Within r²SCAN, NaPd$_6$Si$_4$ (P$\bar{6}$m2, no. 187) is found to have a distance to the convex hull of 23 meV atom⁻¹, an E$_{coh}$ of 4.63 eV atom⁻¹, a DOS at E$_F$ of 0.27 per eV per atom, a bare Sommerfeld coefficient of 6.9 mJ/(mol K²) and a volumetric mass density of 7.73 g cm⁻³.
Rh2Pt (Pnma) was studied in r²SCAN, where its distance to the convex hull equals 3 meV atom⁻¹, its E$_{coh}$ equals 5.54 eV atom⁻¹, its DOS at E$_F$ equals 1.51 per eV per atom, its bare Sommerfeld coefficient equals 10.68 mJ/(mol K²), its volumetric mass density equals 15.59 g cm⁻³ and its E$_{form}$ (SOC) equals -0.028 eV atom⁻¹.